Calculated properties

Task: estimate the r²SCAN+U result for LiCoNbVO6 (space group P1).
Answer: unit cell volume (Z = 1) 103.5 Å³ and volume per atom 10.35 Å³

Q: What does DFT (r2SCAN) give for Co<sub>2</sub>FeMn (space group P4/mmm, tetragonal)?
A: The volume of the conventional unit cell (Z = 1) is 45.92 Å³.

Task: estimate the DFT (r2SCAN) result for Cu2SbTe (space group P-6m2).
Answer: cell volume (4 atoms) 79.79 Å³

Q: What does DFT (r2SCAN) give for IrY<sub>2</sub>Si<sub>2</sub> (space group C2/m, monoclinic)?
A: The cell volume V (20 atoms) is 392.0 Å³ and the volume per atom is 19.60 Å³.

Q: What does DFT (r2SCAN) give for CoLi<sub>4</sub>N<sub>2</sub> (space group Immm, orthorhombic)?
A: The volume of the unit cell (14 atoms) is 175.6 Å³.

Q: What does DFT (r2SCAN) give for Cu2CoAlS4 (space group P-4m2)?
A: The volume of the unit cell is 143.2 Å³, the number of atoms in the cell is 8 and the volume per atom is 17.90 Å³.

Task: estimate the EAM (force field) result for Pd3Cu (space group I4/mmm).
Answer: unit-cell volume (8 atoms) 112.9 Å³

Task: estimate the DFT-PBE result for NiPdGeSi (space group Pmn2<sub>1</sub>, orthorhombic).
Answer: volume of the conventional unit cell (Z = 2) 115.8 Å³